First-principles data

Calculations on Ti2Sn (space group P63/mmc) with WC (remark: doubtful: the average over energy may be far from the value at the Fermi level itself, and can even change the other way) yield a density of electronic states g(E) within roughly 0.2 eV on either side of the Fermi level of 0.609 states/eV per atom. Calculations on Rb3Tm2PuS6 (space group C2/m) with r2SCAN+rVV10 shifted to the HSE06 gap (remark: 4f levels left out) yield a calculated onset–gap separation (E_onset − E_gap) of 0.47 eV, a direct optical absorption onset E_onset at 10 μm⁻¹ of 4.60 eV, a direct optical absorption coefficient α at λ = 589 nm of 0.00 per μm and an ideal solar conversion efficiency of a 0.5 micron thick PV cell without phonon-assisted absorption of 3.2 %. With r²SCAN, we obtain for PtMo₃V₄ (space group P4/mmm) a reflectance at a wavelength of 450 nm of 61 %, a reflectance at a wavelength of 550 nm of 60 %, a reflectance at a wavelength of 633 nm of 64 % and a reflectance at a wavelength of 650 nm of 66 %. With PBEsol, we obtain for Al₂GaAs₂P (space group I4̄m2) a reciprocal of the direction-averaged inverse hole effective mass of 0.228 mₑ, a GH of 42.92 GPa, a Young's modulus E in the Hill approximation of 108.3 GPa, an elastic stiffness coefficient c11 of 142.1 GPa and an elastic stiffness coefficient c12 of 30.49 GPa. Calculations on C₂H₈Li₂N₁₀O₃ (space group P1̄) with r2SCAN+rVV10 yield a pressure derivative of the band gap of -44.3 meV/GPa, a calculated bandgap volume deformation potential αV of 1.19 eV, a calculated logarithmic volume derivative of the minimum direct bandgap of 1.14 eV and a bulk modulus (K) of 26.8 GPa. Calculations on BiSmCaSrO₆ (space group P1̄) with r²SCAN yield a ΔE(VB1–VB2) of 0.02 eV. Calculations on ordered In₀.₇₅Al₀.₂₅P₀.₇₅As₀.₂₅ (space group R3m) with PBEsol (remark: without LO-TO splitting) yield a highest-frequency Γ mode without LO–TO splitting of 425 cm-1. With r²SCAN, we obtain for B migration by the interstitial mechanism in SiO2 (α-quartz, charge -1) (remark: The r2SCAN search in the smaller supercell gave a path whose top lies 0.4 eV above this path's highest saddle in that same cell; this method missed its lab check) a migration energy barrier for 3D percolation of 2.51 eV. With r2SCAN, harmonic, we obtain for Zr₇Hf₂Mg₃Li₁₂N₁₈ (space group C2/m) a min ω_opt(Γ) (r2SCAN, < 0 if imaginary) of 67 cm-1, a highest optical phonon frequency at the Gamma point calculated with r2SCAN without LO/TO splitting of 706 cm-1, a lowest cell-doubling phonon frequency (r2SCAN, negative if imaginary) of 43 cm-1, a largest imaginary phonon frequency (r2SCAN, given as negative, 0 if none) of 0 cm-1, a maximum phonon frequency (r2SCAN) of 706 cm-1 and a first moment of the normalized r2SCAN phonon density of states of 403 cm-1. With PET-OMAD-S (machine-learned potential), we obtain for a neutral vacant Rb site (VRb) in HfAg₂RbCsSe₄ (space group P2) (36-atom cell, from the pure elements) a defect formation energy of 2.39 eV. Calculations on Al₂CuNi₅ (space group I4/mmm) with r²SCAN yield a ρ × λ (worst axis) of 13.9 ×10⁻¹⁶ Ω m² and a transport spin polarization of -2 %. With PET-OMat-S (machine-learned potential), we obtain for KMgAgTe2 (space group I-4m2) (remark: without LO-TO splitting) a highest-frequency Γ mode without LO–TO splitting of 245 cm-1.